r²SCAN gives V4AlSnC2 in P-6m2 a lowest zone-center optical phonon frequency (negative if imaginary) of 92.50 1/cm.
PBEsol gives CuAl2-type In2Cu in I4/mcm (under +4.5% shear between [001] and [100]) a lowest zone-center optical phonon frequency (negative if imaginary) of 72.37 1/cm.
r²SCAN gives CsRbPdH4 in Pmmm a lowest zone-center optical phonon frequency (negative if imaginary) of 47.34 1/cm.
PET-OMat-S (machine-learned potential) gives YIrCoSi2 in I-4m2 a lowest zone-center optical phonon frequency (negative if imaginary) of 138.8 1/cm.